Simulation summary

## Co₂Al₉(101)/Rb₂Te(111) junction
r2SCAN+rVV10 results
minimum interfacial distance: 2.70 angstrom
interface dipole potential step ΔV: 2.90 eV

## BP(100)/PbTe(100) junction
r2SCAN+rVV10 results
minimum interfacial distance: 2.18 angstrom
interface dipole potential step ΔV: 0.53 eV

## Pd(110)/In₂Si₂O₇(110) junction
r2SCAN+rVV10 results
minimum interfacial distance: 2.16 angstrom
interface dipole potential step ΔV: -0.529 eV

## Fm-3m ErAs(100) on Pnma MgB4(101)
r2SCAN+rVV10 results
minimum interfacial distance: 2.10 angstrom
interface dipole potential step ΔV: 1.06 eV

## Mo(110)/cubic La₂O₃(110) junction
r2SCAN+rVV10 results
minimum interfacial distance: 1.94 angstrom
interface dipole potential step ΔV: 3.22 eV

## Ni₃Se₂(011̄2)/Sc₂Te₃(001) junction
r2SCAN+rVV10 results
minimum interfacial distance: 2.60 angstrom
interface dipole potential step ΔV: 0.172 eV

## P-3m1 Ta2C(0001) on F-43m InSb(111)A
r2SCAN+rVV10 results
minimum interfacial distance: 2.77 angstrom
interface dipole potential step ΔV: 0.729 eV

## Ti(0001)/SrCaGe(100) junction
r2SCAN+rVV10 results
minimum interfacial distance: 2.67 angstrom
interface dipole potential step ΔV: 3.01 eV

## IrGe₄(101̄1)/Ba₃P₄(100) junction
r2SCAN+rVV10 results
minimum interfacial distance: 2.51 angstrom

## ErSb(100)/LiAlSi(110) junction
r2SCAN+rVV10 results
minimum interfacial distance: 2.63 angstrom
interface dipole potential step ΔV: 0.25 eV

## TaIr₃(100)/TaP(001) junction
r2SCAN+rVV10 results
minimum interfacial distance: 2.57 angstrom

## PrH₂(110)/rhombohedral LaAlO₃(101̄4) junction
r2SCAN+rVV10 results
minimum interfacial distance: 1.85 angstrom
interface dipole potential step ΔV: -1.39 eV